Simulation summary

When 4H-SiC grown at T = 1800 °C with anion share 0.8 and doped with Al to 10^18 cm^-3 is calculated with VASP (PBEsol with hybrid band edges), the log10 of the free hole concentration p in cm⁻³ is 15.88, the log10 of the compensating charge concentration in cm⁻³ is 13.92, the decimal logarithm of the solubility in atoms per cubic centimetre is 19.77 and the chemical potential excess over saturation is -1.27 eV.

We ran our DFT code (r²SCAN) on ZnTe doped with phosphorus (10^19.87 cm⁻³) and sulfur (10^19.5 cm⁻³) at a growth temperature of 1000 °C and an anion share of 0.3 and found that its log10 of the free hole concentration p in cm⁻³ is 19.87, its log10 of the compensating charge concentration in cm⁻³ is 15, its decimal logarithm of the solubility in atoms per cubic centimetre is 20.36 and its chemical potential excess over saturation is -0.283 eV.

We ran our DFT code (r²SCAN) on SnS with 10% SnSe, doped with 10^18.55 cm⁻³ N, grown at 400 °C with anion share 1 and 10^−1.5 bar of hydrogen, annealed at 400 °C (remark: hydrogen from H2 or its compound with the anion, whichever gives it the lower chemical potential) and found that its log10 of the free hole concentration p in cm⁻³ is 19.80 and its log10 of the compensating charge concentration in cm⁻³ is 15.28.

We ran HSE (33% exact exchange) defect energies in mass action on SnO with Na impurities at 10^19.63 cm⁻³, grown at 200 °C under conditions corresponding to 1 on a scale from anion-poor (0) to anion-rich (1) and found that its log10 of the free hole concentration p in cm⁻³ is 19.51 and its log10 of the compensating charge concentration in cm⁻³ is 13.01.

When MoTe2 with Sb impurities at 10^15.8 cm⁻³, grown at 800 °C under conditions corresponding to 0.4 on a scale from anion-poor (0) to anion-rich (1) is calculated with VASP (PBEsol), the log10 of the free hole concentration p in cm⁻³ is 15.78 and the chemical potential excess over saturation is -0.852 eV.

When SnSe with Na impurities at 10^18.35 cm⁻³, grown at 300 °C under conditions corresponding to 0.3 on a scale from anion-poor (0) to anion-rich (1) is calculated with VASP (PBEsol), the log10 of the free hole concentration p in cm⁻³ is 18.35, the acceptor ionization energy is 0.00147 eV, the log10 of the compensating charge concentration in cm⁻³ is 12.3 and the chemical potential excess over saturation is -0.293 eV.

We ran VASP (PBEsol) on SnS with Tl impurities at 10^19.2 cm⁻³, grown at 450 °C under conditions corresponding to 0.5 on a scale from anion-poor (0) to anion-rich (1) and found that its log10 of the free hole concentration p in cm⁻³ is 19.21 and its log10 of the compensating charge concentration in cm⁻³ is 13.57.

We ran our DFT code (r²SCAN) on GaSe with Cd impurities at 10^18.1 cm⁻³, grown at 900 °C under conditions corresponding to 0.94 on a scale from anion-poor (0) to anion-rich (1) and found that its log10 of the free hole concentration p in cm⁻³ is 17.55, its log10 of the compensating charge concentration in cm⁻³ is 14.56 and its chemical potential excess over saturation is -0.00944 eV.

We ran our DFT code (r²SCAN) on GaP–GaAs mixed crystal with 40% GaAs and Be impurities at a density of 10^19.9 cm⁻³ (growth conditions: 1000 °C, anion share 0.67) and found that its log10 of the free hole concentration p in cm⁻³ is 19.90, its log10 of the compensating charge concentration in cm⁻³ is 15.7, its decimal logarithm of the solubility in atoms per cubic centimetre is 20.33 and its chemical potential excess over saturation is -0.238 eV.

When Ge:Ga ([Ga] = 10^20.21 cm⁻³) grown at 800 °C is calculated with HSE (25% exact exchange in Si, 33% in Ge) defect energies with mass action, the log10 of the free hole concentration p in cm⁻³ is 20.21 and the chemical potential excess over saturation is -0.309 eV.

We ran VASP (PBEsol) on MoS2, doped with 10^20.5 cm⁻³ Nb, grown at 1100 °C with anion share 0.8 and 10^−1.5 bar of hydrogen, annealed at 475 °C (remark: hydrogen from H2 or its compound with the anion, whichever gives it the lower chemical potential) and found that its log10 of the free hole concentration p in cm⁻³ is 20.50, its acceptor ionization energy is 0.0980 eV, its decimal logarithm of the solubility in atoms per cubic centimetre is 20.95 and its chemical potential excess over saturation is -0.343 eV.

We ran our DFT code (r²SCAN) on GaP–GaAs mixed crystal with 10% GaAs and Be impurities at a density of 10^19.1 cm⁻³ (growth conditions: 1000 °C, anion share 0.45) and found that its log10 of the free hole concentration p in cm⁻³ is 19.10 and its chemical potential excess over saturation is -0.655 eV.

We ran VASP (PBEsol with hybrid band edges) on ZnTe doped with arsenic (10^19.42 cm⁻³) and sulfur (10^20.7 cm⁻³) at a growth temperature of 770 °C and an anion share of 0.96 and found that its log10 of the free hole concentration p in cm⁻³ is 18.30, its acceptor ionization energy is 0.0495 eV, its log10 of the compensating charge concentration in cm⁻³ is 19.08 and its chemical potential excess over saturation is 0.391 eV.

When InP with Mg impurities at 10^17.1 cm⁻³, grown at 475 °C under conditions corresponding to 0.7 on a scale from anion-poor (0) to anion-rich (1) is calculated with VASP (PBEsol with hybrid band edges), the log10 of the free hole concentration p in cm⁻³ is 16.16, the acceptor ionization energy is 0.0331 eV, the log10 of the compensating charge concentration in cm⁻³ is 16.79 and the chemical potential excess over saturation is 0.0923 eV.

We ran VASP (PBEsol) on ZnTe:P,Be with 1% ZnSe ([P] = 10^19.85 cm⁻³, [Be] = 10^20.5 cm⁻³, growth temperature 1000 °C, anion share 0.22) and found that its log10 of the free hole concentration p in cm⁻³ is 19.85, its acceptor ionization energy is 0.0453 eV, its decimal logarithm of the solubility in atoms per cubic centimetre is 20.29 and its chemical potential excess over saturation is -0.169 eV.

We ran HSE (33% exact exchange) defect energies with PBEsol corrections in mass action on zinc-doped GaAs with a dopant concentration of 10^17.4 cm⁻³, annealed at 400 °C after growth at 700 °C, an anion share of 0.38 and a hydrogen partial pressure of 10^−1 bar and found that its log10 of the free hole concentration p in cm⁻³ is 17.36.

We ran VASP (PBEsol with hybrid band edges) on GaSb, doped with 10^20.17 cm⁻³ Zn, grown at 700 °C with anion share 0.9 and found that its log10 of the free hole concentration p in cm⁻³ is 20.17, its log10 of the compensating charge concentration in cm⁻³ is 17.8 and its chemical potential excess over saturation is -0.193 eV.

When AlSb–AlAs mixed crystal with 33% AlAs and Zn impurities at a density of 10^18.2 cm⁻³ (growth conditions: 750 °C, anion share 0.5) is calculated with VASP (PBEsol with hybrid band edges), the log10 of the free hole concentration p in cm⁻³ is 17.99, the acceptor ionization energy is 0.0537 eV and the chemical potential excess over saturation is -0.449 eV.

We ran our DFT code (r²SCAN) on tantalum-doped WS2 with a dopant concentration of 10^20.5 cm⁻³, annealed at 425 °C after growth at 950 °C, an anion share of 0.3 and a hydrogen partial pressure of 10^−3.5 bar (remark: hydrogen from H2 or its compound with the anion, whichever gives it the lower chemical potential) and found that its log10 of the free hole concentration p in cm⁻³ is 20.50 and its chemical potential excess over saturation is -0.152 eV.

We ran VASP (PBEsol with hybrid band edges) on BP, doped with 10^19.6 cm⁻³ Be, grown at 1100 °C with anion share 0.5 and found that its log10 of the free hole concentration p in cm⁻³ is 19.59, its acceptor ionization energy is 0.0792 eV, its decimal logarithm of the solubility in atoms per cubic centimetre is 18.90 and its chemical potential excess over saturation is 0.394 eV.

When CuI, doped with 10^17 cm⁻³ Na, grown at 350 °C with anion share 0.74 is calculated with VASP (PBEsol with hybrid band edges), the log10 of the free hole concentration p in cm⁻³ is 19.13, the acceptor ionization energy is 0.150 eV, the decimal logarithm of the solubility in atoms per cubic centimetre is 17.27 and the chemical potential excess over saturation is -0.0339 eV.

We ran our DFT code (r²SCAN) on SnS with Li impurities at 10^18.7 cm⁻³, grown at 400 °C under conditions corresponding to 0.5 on a scale from anion-poor (0) to anion-rich (1) and found that its log10 of the free hole concentration p in cm⁻³ is 19.42, its acceptor ionization energy is 0.00141 eV, its log10 of the compensating charge concentration in cm⁻³ is 12.33, its decimal logarithm of the solubility in atoms per cubic centimetre is 20.15 and its chemical potential excess over saturation is -0.331 eV.

When AlAs with 45% GaAs, doped with 10^18.5 cm⁻³ Be, grown at 800 °C with anion share 0.5 is calculated with VASP (PBEsol), the log10 of the free hole concentration p in cm⁻³ is 18.35, the decimal logarithm of the solubility in atoms per cubic centimetre is 20.22 and the chemical potential excess over saturation is -0.659 eV.

When CuGaSe2 with Zn impurities at 10^20.2 cm⁻³, obtained under growth conditions of T = 950 °C, anion share 1 and Cu share 1 is calculated with VASP (PBEsol with hybrid band edges), the log10 of the free hole concentration p in cm⁻³ is 18.56, the log10 of the compensating charge concentration in cm⁻³ is 20.57 and the chemical potential excess over saturation is -0.443 eV.

When InAs with Zn impurities at 10^19.39 cm⁻³, grown at 900 °C under conditions corresponding to 0.7 on a scale from anion-poor (0) to anion-rich (1) is calculated with VASP (PBEsol with hybrid band edges), the log10 of the free hole concentration p in cm⁻³ is 19.31, the log10 of the compensating charge concentration in cm⁻³ is 18.4, the decimal logarithm of the solubility in atoms per cubic centimetre is 21.00 and the chemical potential excess over saturation is -0.329 eV.

When CuInSe2 with Cd impurities at 10^18 cm⁻³, obtained under growth conditions of T = 450 °C, anion share 0.8 and Cu share 1 is calculated with our DFT code (r²SCAN), the log10 of the free hole concentration p in cm⁻³ is 20.69, the log10 of the compensating charge concentration in cm⁻³ is 15.29 and the chemical potential excess over saturation is -0.461 eV.

When B-doped (10^19.55 cm⁻³) SiGe with x_Ge = 10% and a growth temperature of 650 °C is calculated with VASP (PBEsol), the log10 of the free hole concentration p in cm⁻³ is 19.55, the acceptor ionization energy is 0.0244 eV and the chemical potential excess over saturation is 0.141 eV.

We ran VASP (PBEsol with hybrid band edges) on WSe2 with Ta impurities at 10^20.65 cm⁻³, grown at 1100 °C under conditions corresponding to 0.5 on a scale from anion-poor (0) to anion-rich (1) and found that its log10 of the free hole concentration p in cm⁻³ is 20.65, its acceptor ionization energy is 0.158 eV, its decimal logarithm of the solubility in atoms per cubic centimetre is 20.84 and its chemical potential excess over saturation is -0.125 eV.

We ran HSE (33% exact exchange) defect energies in mass action on GaSb with Be impurities at 10^19.72 cm⁻³, grown at 700 °C under conditions corresponding to 0.8 on a scale from anion-poor (0) to anion-rich (1) and found that its log10 of the free hole concentration p in cm⁻³ is 19.72, its log10 of the compensating charge concentration in cm⁻³ is 16.46, its decimal logarithm of the solubility in atoms per cubic centimetre is 20.20 and its chemical potential excess over saturation is -0.246 eV.

When Si:Ga ([Ga] = 10^17.8 cm⁻³) grown at 1200 °C is calculated with our DFT code (r²SCAN), the log10 of the free hole concentration p in cm⁻³ is 17.72 and the chemical potential excess over saturation is -1.09 eV.

When InSe with Zn impurities at 10^17.45 cm⁻³, grown at 650 °C under conditions corresponding to 1 on a scale from anion-poor (0) to anion-rich (1) is calculated with our DFT code (r²SCAN), the log10 of the free hole concentration p in cm⁻³ is 17.21, the decimal logarithm of the solubility in atoms per cubic centimetre is 17.43 and the chemical potential excess over saturation is 0.00456 eV.

When beryllium-doped GaAs with a dopant concentration of 10^18.85 cm⁻³, annealed at 500 °C after growth at 625 °C, an anion share of 1 and a hydrogen partial pressure of 10^−3 bar is calculated with VASP (PBEsol with hybrid band edges), the log10 of the free hole concentration p in cm⁻³ is 18.83, the acceptor ionization energy is 0.0202 eV, the decimal logarithm of the solubility in atoms per cubic centimetre is 19.39 and the chemical potential excess over saturation is -0.193 eV.